Calculated properties

- Zr11Te8 (space group P2/m, No. 10): r2SCAN+rVV10 unit cell volume (Z = 1) 456.4 Å³
- CaMgC2N4 (space group P2/m, No. 10): vdW-DF3-opt1 unit cell volume 98.95 Å³, number of formula units Z 1, volume per atom 12.37 Å³